Computed values

Formula	Space group	Case	Functional	Remark	Result
La$_{3}$FeWO$_{6}$S$_{3}$	P6$_{3}$/m	-	r²SCAN	-	energy above hull 0.0 meV/atom; cohesive energy 6.30 eV/atom; density 6.55 g/cm³; formation energy with spin-orbit coupling -2.697 eV/atom
Ba$_{2}$GaZrO$_{5}$F	P4mm	-	HSE	-	net magnetic moment 0.0 μB per atom
weberite Ca$_{2}$Sb$_{2}$O$_{7}$	-	Ca$_\text{Sb}$, 4d site at (0.25, 0.25, 0.75)	HSE	further charges may be stable	transition level below conduction band (-1/-2) 2.44 eV; transition level above valence band (-2/-3) 1.46 eV; transition level below conduction band (-2/-3) 2.32 eV
Sc4NiIr3	I4/mmm	-	r²SCAN	-	theoretical band gap 0.0 eV
Ta$_{4}$Ti$_{2}$C$_{3}$	P3m1	-	GGA-PBEsol	-	lowest optical phonon at the zone centre (negative if imaginary) -66.48 cm⁻¹
La5Ge2Bi2	Cmce	-	r2SCAN+rVV10	-	nearest neighbours (La–Ge) 3.10 Å; nearest neighbours (La–Bi) 3.31 Å
Ca$_{2}$InSbN	P4/mmm	-	r²SCAN	-	interband ε2 (3 eV) 12; interband ε2 (5 eV) 8.6
B-type Y$_{2}$O$_{3}$	-	+3.38% shear, axes [100] and [010]	PET-OMat-S (machine-learned potential)	-	energy relative to the unstrained cell 4.531 meV/atom; shear stress 3.084 GPa
amorphous Ga$_{40}$O$_{60}$	-	I$_\text{O}$, averaged over sites	HSE	this method missed its lab check; a learned potential made the glass; only 2 of 6 sites gave a value	vertical level above valence band (charge 0 to +1) 2.01 eV; vertical level below conduction band (charge 0 to +1) 1.77 eV
Y$_{4}$CuTeSe$_{2}$	P2/m	-	r2SCAN+rVV10	-	interband ε2 (0.5 eV) 35; interband ε2 (0.75 eV) 32; interband ε2 (1 eV) 24; interband ε2 (1.25 eV) 15; interband ε2 (1.5 eV) 11; interband ε2 (2 eV) 7.0
Ti5Ru4Zn	P4/mmm	-	r²SCAN	-	resistivity at 300 K 16 μΩ cm
sapphire (Al$_{2}$O$_{3}$)	-	(C$_\text{O}$–Si$_\text{Al}$) defect complex	HSE	the host may rearrange around C_O–Si_Al(+7); C_O–Si_Al(+7) may not be converged	metastable transition level above valence band (+7/+6) 1.45 eV; metastable transition level below conduction band (+7/+6) 6.66 eV
KCNS	Pbcm	+3% uniaxial strain along [100], other dimensions held	GGA-PBEsol	-	mean electron effective mass 0.85 electron masses
Ba$_{3}$Fe$_{2}$GaO$_{9}$	P$\bar{3}$m1	-	r2SCAN+U	-	site moments (Fe) 3.44 μB
Bi$_{2}$Se$_{3}$	C2/m	Br$_\text{Se}$, Wyckoff position 4i (0.43, 0, 0.14), at the chemical potential limit that most favours the defect	r2SCAN+rVV10 with HSE06 band edges	-	formation energy with Fermi level at valence band top (charge +1) -0.15 eV; formation energy with Fermi level at valence band top (charge 0) 0.69 eV
Hf3Se4	P63/m	-	r²SCAN	-	formation energy -1.4 eV per atom